* crystalline RuTa on an amorphous HfSiO4 substrate: r2SCAN (remark: a learned potential made the glass; this method failed its lab check) effective work function 4.273 eV
* Cd on an amorphous Al2O3 substrate: r2SCAN (remark: a learned potential made the glass; this method failed a lab check: effective work function on HfO₂) effective work function 3.79 eV